{"compound": "K3Cu2HgCl9", "space_group": "C2/m", "method": "HSE06", "size of the largest magnetic moment inside any copper atomic sphere [μB]": 0.66}